DFT results

WC gives RhAl$_3$ (space group Cmcm) (remark: doubtful: it includes the strain energy of another functional's geometry) a total energy with respect to the P63/mmc structure of -3.66 meV per atom.